Calculated properties

With r²SCAN, we obtain for Zn6S5Se (P31m) a cell volume of 241.0 Å³ and a number of formula units Z of 1.
Calculations on Heusler DyAg₂In with PBEsol yield a cell volume of 328.8 Å³ and a number of formula units Z of 4.
Calculations on ordered BiSbSe₀.₅Te₂.₅ (Cm, no. 8) with PBE+D3(BJ) yield a cell volume (20 atoms) of 636.5 Å³.
Calculations on CuAuBi₂Te₆ (Cm, no. 8) with r²SCAN yield a cell volume (20 atoms) of 670.2 Å³ and a volume per atom of 33.51 Å³.